SnNi₆La₁₂ (Im3̄) by r2SCAN -> E_form -0.32 eV/atom
Rh₃CaSi₂ (P6/mmm) by r2SCAN -> E_form -0.96 eV/atom
IrCr₃Hf₂ (P6₃/mmc) by r2SCAN -> E_form -0.25 eV/atom
PtZr₂Sb₄ (P4̄m2) by r²SCAN+rVV10 -> E_form -0.61 eV/atom
MoSrSiO₆ (P3̄1c) by r2SCAN -> E_form -2.67 eV/atom
PbCuC₂O₆ (P1̄) by r2SCAN -> E_form -1.31 eV/atom
InB₂As₂Sb (Imm2) by PET-OMAD-S (machine-learned potential) -> E_form 0.20 eV/atom
PtCaOF₂ (Pmm2) by r2SCAN -> E_form -2.67 eV/atom
CdTi₄SiC₂ (P6̄m2) by LDA -> E_form -0.75 eV/atom
Pb₇Si₄C₃ (R3m) by PBEsol -> E_form 0.74 eV/atom
SrMo2O7 (P1) by r2SCAN -> E_form -2.46 eV/atom
ordered Sr₂Ca₃O₁₃P₃ (P3̄) by r2SCAN -> E_form -3.08 eV/atom